Within DFT (PBE), TaRuAl2 (I-4m2) is found to have a volume of the conventional unit cell (8 atoms) of 123.0 Å³.